| Formula | Symmetry | experiment | Theory | ΔHf [eV atom⁻¹] |
|---|---|---|---|---|
| HfIrCo4 | F-43m | - | DFT-PBEsol | -0.29 |
| zinc-blende aluminum nitride | - | AlN (P63mc): formation enthalpy -318 kJ/mol (298.15 K) | vdW-DF2 | -1.60 |
| Tb2NiMnO6 | P21/c | - | r²SCAN+U | -2.89 |
| Ca2Pt2In | C2/c | - | DFT-r2SCAN | -0.99 |
| K₃Ag₂CoF₉ | P1̄, triclinic | - | r²SCAN+U | -2.26 |
| CaZrSi₂O₇ | C2, monoclinic | - | DFT-r2SCAN | -3.35 |
| Li₂TlAsS₄ | I4̄2m, tetragonal | - | DFT-r2SCAN | -0.76 |
| MgZrIrRh | F-43m | - | DFT-HSE06 | -0.98 |